We ran DFT-r2SCAN on orthorhombic Ru2YBP in Cmcm, #63 and found that its unit cell volume (Z = 4) is 299.6 Å³.

When tetragonal InLiLaCa in P4_2/mmc, #131 is calculated with DFT-PBEsol, the unit-cell volume is 227.8 Å³, the number of formula units Z is 2 and the volume per atom is 28.47 Å³.

When orthorhombic SnSrBa in Pnma, #62 is calculated with DFT-r2SCAN, the unit-cell volume (Z = 4) is 498.6 Å³.

When trigonal CrGdPoO6 in P-31c, #163 is calculated with DFT-r2SCAN, the cell volume V (18 atoms) is 237.4 Å³.

When trigonal CuGeSeI in P3m1, #156 is calculated with r²SCAN+rVV10, the unit-cell volume is 106.6 Å³ and the number of atoms in the cell is 4.

When Cs2Se in Pnma is calculated with DFT-r2SCAN, the unit cell volume (Z = 4) is 537.8 Å³ and the volume per atom is 44.82 Å³.

When trigonal Tm2Ba6S9 in P-31c, #163 is calculated with DFT-r2SCAN, the volume of the conventional unit cell (Z = 2) is 982.9 Å³.

We ran rigid-ion Morse (force field) on trigonal Zn2MgO3 in P3m1, #156 and found that its unit cell volume (Z = 1) is 70.82 Å³.

When cubic FeMn2Si in Fm-3m, #225 is calculated with SevenNet-l3i5 (machine-learned potential) (remark: not the ground state), the unit cell volume (Z = 4) is 175.7 Å³.

When Co2NiCu2 in R3m is calculated with EAM (force field), the cell volume (hexagonal axes, Z = 3) is 170.6 Å³.

When orthorhombic IrPTe in Pbca, #61 is calculated with DFT-r2SCAN, the cell volume V (Z = 8) is 454.8 Å³.

When triclinic Al4NP2Sb in P1, #1 is calculated with DFT-r2SCAN, the volume of the conventional unit cell (Z = 2) is 322.7 Å³.